First-principles data

According to DFT-r2SCAN, CdLi₂Sn (F-43m, No. 216) has a conventional cell volume (Z = 4) of 309.8 Å³ and a volume per atom of 19.36 Å³.